First-principles data

PuCu2Li2S4 in C2/m, no. 12 / r²SCAN / Js: 0.28 T
MnPdTe2 in R3m / r²SCAN+rVV10 / Js: 0.43 T / spin polarization at the Fermi level: 21 %
Tc2PbO3F6 in P-3m1, no. 164 / r²SCAN / Js: 0.038 T / spin polarization at the Fermi level: 1 %
Mg30NiNbO32 in P4/mmm / r²SCAN+U / Js: 0.019 T
CrCs3Se4 in Aem2, no. 39 / r²SCAN+rVV10 / Js: 0.039 T / spin polarization at the Fermi level: 100 %
RhNiSrSb2 in P4/nmm, no. 129 / r²SCAN / Js: 0.039 T / spin polarization at the Fermi level: 6 %
PaCe4S10 in I4/m, no. 87 / r²SCAN / Js: 0.033 T / spin polarization at the Fermi level: 100 %
Ga2FeSc in Cmcm, no. 63 / r²SCAN / Js: 0.40 T / spin polarization at the Fermi level: -13 %
Ag2CuP4O12 in C2/c / r²SCAN+U / Js: 0.048 T
Mn5V4Ti in P4/mmm, no. 123 / r²SCAN / Js: 0.13 T / spin polarization at the Fermi level: -14 %
Fe3MnCr4Zr4 in Amm2, no. 38 / r²SCAN / Js: 0.20 T / spin polarization at the Fermi level: 23 %
Ba12Pd6Au in Im-3 / r²SCAN / Js: 0.040 T / spin polarization at the Fermi level: 3 %
Ca2NiTe4O10Cl2 in P-1 / r²SCAN+U / Js: 0.074 T
PdCo2Y3 in P4/mmm, no. 123 / r²SCAN / Js: 0.11 T / spin polarization at the Fermi level: 40 %
MnAg2HCl6 in Pnnm, no. 58 / r²SCAN+U / Js: 0.21 T
Rh2MnCr in P4/mmm, no. 123 / r²SCAN / Js: 0.15 T / spin polarization at the Fermi level: -6 %